Simulation summary

Compound  Space group  Theory  Remark  Result
NaAg3Bi3AuCr16O56  I4  r2SCAN  -  net magnetic moment 0.00 μB per formula unit
Ba2NdCu3O6  P4/mmm  r2SCAN  4f moments left out  magnetic moment 0.00 μB per formula unit
C3HB2N2  P-3m1  r2SCAN+rVV10  -  net magnetic moment per formula unit 0.00 μB
HfCo2Cu  P4/mmm  r2SCAN+SOC  -  total spin moment per formula unit 0.88 μB
RbS3  C2  r2SCAN+rVV10  -  total spin moment 0.00 μB per formula unit
ScV2B6  R-3m  r2SCAN  -  total spin moment 0.00 μB per formula unit
Sc4CoZnAlGa  R3m  MVS  another spin order may be lower  total spin moment 0.63 μB per formula unit
Hg3GaSn2F9  P-1  r2SCAN  -  magnetic moment per formula unit 0.00 μB